Simulation summary

Formula & Symmetry & Case & Method & Remark & Result \\
\hline
Ba$_{3}$Ga$_{2}$As$_{4}$ & Pnma & - & HSEsol & - & static dielectric constant ε$_{0}$ 19.9 \\
HfCo$_{8}$Zn$_{3}$ & P3m1 & - & r2SCAN & - & DOS(E$_{F}$) (with SOC) 0.83 per eV per atom; atomisation energy per atom including spin-orbit effects 3.99 eV atom⁻¹ \\
Pt$_{3}$Te$_{4}$/AlGaN$_{2}$(0001) contact & - & - & r2SCAN & - & interface energy 1.20 J/m^2 \\
Rb$_{2}$TlVSe$_{4}$ & I$\bar{4}$2m & - & r2SCAN+rVV10 & - & hole eff. mass (ab plane) 3.6 m_0; c-axis hole effective mass 0.58 m_0 \\
La4NiS7 & C2/m & - & r2SCAN & - & heat of formation -2.07 eV atom⁻¹ \\
SrTi$_{3}$Ag$_{5}$ & P2$_{1}$/m & - & r2SCAN & - & mean atomic volume 19.5 A^3/atom \\
CdSO4·H2O & P21/c & C_O, 4e site (0.11, 0.74, 0.61) & HSE06 & - & double donor level (+2/+1) above E$_{v}$ 2.06 eV; double donor level (+2/+1) below E$_{c}$ 3.56 eV; donor level (+1/0) above E$_{v}$ 2.66 eV; donor level (+1/0) below E$_{c}$ 2.96 eV; acceptor level (0/−1) above E$_{v}$ 3.82 eV; acceptor level (0/−1) below E$_{c}$ 1.80 eV \\
RhIr & I4$_{1}$/amd & - & r2SCAN & - & Rh 4d electron count per atom (filled states) 8.1; mean energy of the filled rhodium 4d states measured from the Fermi level -3.32 eV; Ir 5d electron count per atom (filled states) 7.8; mean energy of the filled iridium 5d states measured from the Fermi level -3.75 eV \\
BaTiV$_{2}$O$_{8}$ & C2/m & free holes & HSE06 with spin–orbit coupling & - & 900 K Seebeck coefficient when doped to 1e+18 carriers per cubic centimeter 779 uV/K; 900 K Seebeck coefficient when doped to 1e+19 carriers per cubic centimeter 580 uV/K; 900 K Seebeck coefficient when doped to 1e+20 carriers per cubic centimeter 382 uV/K; 900 K Seebeck coefficient when doped to 1e+21 carriers per cubic centimeter 189 uV/K \\
α-BeCl$_{2}$ & Ibam & lithium substitutional on beryllium & r2SCAN+rVV10 with HSE06 band edges & further charges may be stable & zero-phonon line energy E$_{ZPL}$ for capture of an electron by the defect with charge 0 5.19 eV; Franck–Condon shift for electron capture at charge 0 1.78 eV; peak photon energy emitted if electron capture by the 0 charge state is radiative 3.40 eV; emission FWHM at 300 K for electron capture in charge state 0 0.77 eV \\
Sc$_{2}$O & Fd$\bar{3}$m & - & Meep, on r2SCAN & - & wire grid polarizer contrast ratio at 193 nm 9.4 dB; 193 nm transmittance as a wire-grid polarizer 22 % \\
CrSnSbO$_{6}$ & P$\bar{3}$1c & - & r2SCAN+U & - & mean Bader basin volume V$_{Bader}$ of Cr 7.5 Å³; mean Bader basin volume V$_{Bader}$ of Sn 10.1 Å³; mean Bader basin volume V$_{Bader}$ of Sb 8.8 Å³; mean Bader basin volume V$_{Bader}$ of O 12.2 Å³ \\